First-principles data

TiNiAl2 in P4/mmm / DFT (r2SCAN) / mass per unit volume 4.772 g cm⁻³ / average nearest-neighbor distance 2.693 angstrom / unit-cell edge length a 3.852 angstrom / c-axis lattice parameter 3.764 angstrom / average distance from the Ni site to its 12 nearest neighbors 2.703 angstrom
amorphous Sn14As5Se72Te9 / r2SCAN+rVV10 (remark: a learned potential made the glass) / dens. 4.66 g cm⁻³
BiTa2S7 in Pm / r2SCAN+rVV10 / mass per unit volume 6.02 g cm⁻³ / ΔE vs. competing phases 68 meV/atom / cohesive energy (E_coh) 4.88 eV/atom / DOS at the Fermi level 0.14 per eV per atom
gallium(III) nitride / r2SCAN+rVV10 / mass per unit volume 6.15 g cm⁻³ / ΔE vs. competing phases -690 meV/atom / cohesive energy (E_coh) 4.63 eV/atom [experiment: density 6.15 g/cm³ (wurtzite), cohesive energy 4.48 eV per atom]
Ga2O(CN2)2 in P42/mnm / r2SCAN+rVV10 / mass per unit volume 3.12 g cm⁻³ / ΔE vs. competing phases 368 meV/atom / cohesive energy (E_coh) 5.09 eV/atom
rutile-type zirconium dioxide / DFT-PBEsol / mass per unit volume 5.356 g cm⁻³ / average nearest-neighbor distance 2.098 angstrom / unit-cell edge length a 4.854 angstrom / c-axis lattice parameter 3.243 angstrom / average distance from the Zr site to its 6 nearest neighbors 2.099 angstrom [experiment: ZrO2 (monoclinic baddeleyite, P21/c): density 5850 kg/m³ (298 K)]
Sr2Ge3O8 in P63mc / DFT (r2SCAN) / mass per unit volume 5.07 g cm⁻³ / ΔE vs. competing phases 213 meV/atom / cohesive energy (E_coh) 5.07 eV/atom
Cu2B2SeS3 in C2 / DFT (r2SCAN) / mass per unit volume 4.57 g cm⁻³ / ΔE vs. competing phases 21 meV/atom / cohesive energy (E_coh) 4.31 eV/atom
aluminium sulfide in Cc / r2SCAN+rVV10 / mass per unit volume 2.34 g cm⁻³ / ΔE vs. competing phases 24 meV/atom / cohesive energy (E_coh) 4.58 eV/atom [experiment: Al2S3 (P61): cohesive energy 4.59 eV per atom (heats of formation); Al2S3 (wurtzite): density 2550 kg/m³]
Li3As4O12 in P-1 / DFT (r2SCAN) / mass per unit volume 4.58 g cm⁻³ / ΔE vs. competing phases 94 meV/atom / cohesive energy (E_coh) 4.13 eV/atom
Mo4S2Te5Se in Pm / r2SCAN+rVV10 / mass per unit volume 6.944 g cm⁻³ / average nearest-neighbor distance 2.546 angstrom / unit-cell edge length a 5.885 angstrom / b lattice parameter 3.413 angstrom / c-axis lattice parameter 13.87 angstrom / β angle of the conventional unit cell 91.51 degrees
Ti5W3In2 in P4/mmm / DFT (r2SCAN) / mass per unit volume 9.86 g cm⁻³ / ΔE vs. competing phases 21 meV/atom / cohesive energy (E_coh) 5.38 eV/atom / DOS at the Fermi level 0.59 per eV per atom
PbSnTe2 in P4/mmm / r2SCAN+rVV10 / mass per unit volume 7.31 g cm⁻³ / ΔE vs. competing phases 8 meV/atom / cohesive energy (E_coh) 3.27 eV/atom
In0.74Zn0.2W0.06O1.49 glass / r2SCAN+rVV10 (remark: a learned potential made the glass) / mass density ρm 6.842 g cm⁻³ / Young modulus 102.292 GPa / average coordination number of the cations 5.399 / mean bond length ⟨d⟩ 2.120 angstrom / formation energy per atom (E_form) -1.797 eV/atom
SrB2O3(OH)2 in P21 / r2SCAN+rVV10 / mass per unit volume 3.64 g cm⁻³ / ΔE vs. competing phases 49 meV/atom / cohesive energy (E_coh) 5.72 eV/atom
mullite-type GdMn2O5 / r2SCAN+U / mass per unit volume 6.43 g cm⁻³ / ΔE vs. competing phases -63 meV/atom [experiment: density 6.46 g/cm³ (X-ray)]
Se0.57Ge0.26S0.17 glass / r2SCAN+rVV10 (remark: a learned potential made the glass) / dens. 3.85 g cm⁻³
La6Cu16Al7 in Fm-3m / DFT (r2SCAN) / mass per unit volume 6.66 g cm⁻³ / cohesive energy (E_coh) 4.10 eV/atom / DOS at the Fermi level 0.60 per eV per atom
Se0.94As0.06 glass / r2SCAN+rVV10 (remark: a learned potential made the glass) / mass density ρm 4.212 g cm⁻³ / Young modulus 11.558 GPa / mean coordination number 2.063 / mean bond length ⟨d⟩ 2.367 angstrom / formation energy per atom (E_form) 0.078 eV/atom
Fe5Al3 in Im-3m / DFT (r2SCAN) (remark: elastically unstable) / mass per unit volume 5.99 g cm⁻³
hafnium lutetium oxynitride glass (Hf0.9Lu0.1O0.78N0.78) / r2SCAN+rVV10 (remark: a learned potential made the glass) / dens. 10.2 g cm⁻³
CaMg4Cd2 in P42/mnm / DFT (r2SCAN) / mass per unit volume 3.51 g cm⁻³ / ΔE vs. competing phases 8 meV/atom / cohesive energy (E_coh) 1.73 eV/atom / DOS at the Fermi level 0.51 per eV per atom
Nb0.54Hf0.46O2.27 glass / r2SCAN+rVV10 (remark: a learned potential made the glass) / dens. 6.35 g cm⁻³
NiFe2Se3 in Pmmn / r2SCAN+rVV10 / mass per unit volume 5.71 g cm⁻³ / ΔE vs. competing phases 19 meV/atom / cohesive energy (E_coh) 4.15 eV/atom / DOS at the Fermi level 0.62 per eV per atom
FeO in I4/mmm / r2SCAN+U / mass per unit volume 5.75 g cm⁻³ / ΔE vs. competing phases 28 meV/atom [experiment: FeO (wüstite, Fm-3m): density 5.7 g/cm³]
Zn0.39Sn0.34Ga0.27O1.48 glass / r2SCAN+rVV10 (remark: a learned potential made the glass) / mass density ρm 6.029 g cm⁻³ / Young modulus 120.900 GPa / average coordination number of the cations 4.988 / mean bond length ⟨d⟩ 2.002 angstrom / formation energy per atom (E_form) -1.769 eV/atom
MnP-type IrSi in Pnma / DFT (r2SCAN) / mass per unit volume 12.95 g cm⁻³ / ΔE vs. competing phases -28 meV/atom / cohesive energy (E_coh) 6.61 eV/atom / DOS at the Fermi level 0.35 per eV per atom [experiment: density 13.065 g/cm³ (X-ray)]
CsAgAu2Se2 in C2/m, 33% unlike-species pairs, C2/m ordering / DFT (r2SCAN) / mass per unit volume 6.841 g cm⁻³ / average nearest-neighbor distance 2.676 angstrom / unit-cell edge length a 15.68 angstrom / b lattice parameter 6.104 angstrom / c-axis lattice parameter 10.95 angstrom / β angle of the conventional unit cell 132.7 degrees
Ba2Mn2O5 in Imma / DFT (r2SCAN) / mass per unit volume 5.86 g cm⁻³ / ΔE vs. competing phases 89 meV/atom / cohesive energy (E_coh) 5.25 eV/atom / DOS at the Fermi level 0.11 per eV per atom
MgCdZnO3 in Cmc21 / DFT (r2SCAN) / mass per unit volume 5.59 g cm⁻³ / ΔE vs. competing phases 56 meV/atom / cohesive energy (E_coh) 4.03 eV/atom
In0.49Sn0.28Si0.23O1.75 glass / r2SCAN+rVV10 (remark: a learned potential made the glass) / mass density ρm 5.793 g cm⁻³ / Young modulus 97.191 GPa / average coordination number of the cations 5.327 / mean bond length ⟨d⟩ 2.037 angstrom / formation energy per atom (E_form) -2.055 eV/atom
Lu3AsSeS in Imm2 / DFT (r2SCAN) / mass per unit volume 9.18 g cm⁻³ / ΔE vs. competing phases 14 meV/atom / cohesive energy (E_coh) 5.44 eV/atom / DOS at the Fermi level 0.35 per eV per atom